Simulation summary

Q: What does r2SCAN+rVV10 give for R-3c NaNO3(0001) on P-3m1 Tm2O2S(0001)?
A: The work of separation is 0.368 J/m², the shortest distance across is 2.43 Å and the interface dipole is -0.202 eV.

Task: estimate the r2SCAN+rVV10 result for Cmcm ZrSi2(010) on Fd-3m MgRh2O4(100) (remark: this method failed a lab check: work of separation).
Answer: work of separation 5.29 J/m²

Q: What does r2SCAN+rVV10 give for P-3m1 Ge2Sb2Te5 (0001) on Fm-3m Rb2TeCl6 (111)?
A: The work of separation is 0.227 J/m², the shortest distance across is 3.70 Å and the interface dipole is 0.141 eV.

Task: estimate the r2SCAN+rVV10 result for P6/mmm BaAg5 (0001) on P-6m2 WN (0001).
Answer: work of separation 3.28 J/m², shortest distance across 2.83 Å and contact potential -1.05 eV